First-principles data

Ca2Co2Ge2C [C2/m] by DFT-r2SCAN → mean distance from the Co site to its first shell of neighbours 1.732 Å